{"formula": "Ba3Sr", "sg": "Fm-3m", "xc": "DFT-r2SCAN", "unit cell volume [Å³]": 999.4, "number of formula units Z": 4}
{"formula": "Ca2Pd3In", "sg": "#166", "xc": "MS-B86bl", "conventional cell volume (hexagonal axes) [Å³]": 369.2, "number of atoms in the cell": 18, "volume per atom [Å³]": 20.51}
{"formula": "Pd3Sn", "sg": "#225", "xc": "PET-OMat-S (machine-learned potential)", "unit-cell volume (16 atoms) [Å³]": 264.1}
{"formula": "NdBiTe", "sg": "#129", "xc": "DFT-r2SCAN", "unit-cell volume (6 atoms) [Å³]": 190.7}